Mg3Be3S5Te (P3m1, #156) | r2SCAN+SOC | volume of the unit cell (Z = 1) 238.3 Å³